Crystal & Symmetry & Method & Result \\
\hline
AgTa3V2O13 & Cm & r2SCAN+rVV10 & unit cell volume 571.5 Å³; number of atoms in the cell 38; volume per atom 15.04 Å³ \\
Ru3Rh3Pt & P63/m & r2SCAN meta-GGA & cell volume (Z = 2) 194.0 Å³; volume per atom 13.86 Å³ \\
Mg2Pa2O7 & Fd-3m & r2SCAN meta-GGA & unit cell volume (Z = 8) 1108 Å³ \\
hafnon (hafnium(IV) silicate) & - & DFT (PBEsol) & unit cell volume (Z = 4) 258.4 Å³ \\
SrAgSeCl & P4/nmm & DFT (PBEsol) & unit-cell volume 185.2 Å³; number of atoms in the cell 8 \\
Pb7Bi2VO12 & C2 & PBE+U & cell volume 955.7 Å³; number of atoms in the cell 44 \\
KNiBr3 & P63/mmc & r2SCAN+U+rVV10 & unit cell volume (10 atoms) 276.1 Å³ \\
Ca4Ga2Al & R-3m & r2SCAN meta-GGA & volume of the conventional unit cell (hexagonal axes) 583.2 Å³; number of formula units Z 3; volume per atom 27.77 Å³ \\